First-principles data

crystal	space group	functional	optical reflectivity R at 450 nm [%]	optical reflectivity R at 550 nm [%]	optical reflectivity R at 633 nm [%]	optical reflectivity R at 650 nm [%]
tetragonal Al4Pt4Pd5	No. 87	DFT-r2SCAN	52	58	62	62
tetragonal SnHgPo	No. 129	r2SCAN+rVV10	65	66	67	67
tetragonal Al2Pd9Mg	No. 123	DFT-r2SCAN	61	65	62	60
Cs2LiTlBi2	Ibam	r2SCAN+rVV10	32	33	34	35
monoclinic Y6AsP2Te3	No. 12	r2SCAN+rVV10	29	26	25	25
orthorhombic Nb2Ta	No. 65	DFT-r2SCAN	52	47	51	53
orthorhombic SnPdCa	No. 62	DFT-r2SCAN	49	41	53	56
tetragonal SnAl2Ga2	No. 127	DFT-r2SCAN	90	91	92	92
tetragonal In4Ag4Ca	No. 87	DFT-r2SCAN	76	76	72	72
hexagonal AlInPt2Mg4	No. 187	DFT-r2SCAN	48	59	53	53
triclinic Rh3BSb	No. 2	DFT-r2SCAN	48	52	55	56
trigonal CuMnSb2	No. 164	DFT-r2SCAN	59	68	69	69
ZrRh5Al4	P4/mmm	DFT-r2SCAN	48	50	57	58
tetragonal Ga4PtNi3Y2	No. 115	DFT-r2SCAN	51	52	56	58
cubic Rh2Y	No. 227	DFT-r2SCAN	62	62	68	69
orthorhombic Ni8Ge2B3	No. 59	DFT-r2SCAN	49	58	59	59